Computed values

At the r2SCAN+rVV10 with HSE06 band edges level, a substitutional Cl impurity at the Se site in monoclinic gallium selenide (GaSe) in C2/m, No. 12 (site 4i at 0.04 0 0.33, in the growth that favours it most) shows a formation energy with Fermi level at valence band top (charge +1) of -0.19 eV, a formation energy with Fermi level at valence band top (charge 0) of 1.46 eV, a formation energy with Fermi level at valence band top (charge -1) of 2.85 eV, a formation energy with Fermi level at valence band top (charge -2) of 5.38 eV and a formation energy with Fermi level at valence band top (charge -3) of 7.42 eV. At the DFT-HSE06 level, monoclinic F7Fe4O in Cm, No. 8 shows a theoretical band gap of 1.74 eV. According to DFT-r2SCAN, monoclinic Au3Ga3Pd in C2/m, No. 12 has an electrons per atom (filled shells, Ga 4p) of 2.1 and a band centre from the Fermi level (filled shells, Ga 4p) of -3.89 eV. At the DFT-r2SCAN level, cubic H4Ti2Zr in Fd-3m, No. 227 shows an elastic constant (C11) of 231 GPa, an elastic constant (C12) of 92.3 GPa and an elastic constant (C44) of 77.0 GPa. According to DFT-r2SCAN, Ti4Co3Cu in Pmmm has a mean interband ε2 from 800 to 2500 nm of 25. At the DFT-HSE06 level, a substitutional Mo impurity at the Al site in amorphous Al–N (50 at.% Al and 50 at.% N) (mean over sites) (remark: this method failed its lab check in oxides; a learned potential made the glass) shows a transition level above valence band (0/-1) of 2.79 eV and a transition level below conduction band (0/-1) of 0.73 eV. At the DFT-r2SCAN level, monoclinic Ca2O6RhZn in C2/m, No. 12 shows an elastic constant (C46) of -3.9 GPa. At the r2SCANh level, rhombohedral AgO2Y in R-3m, No. 166 shows a net moment of 0.00 μB/atom.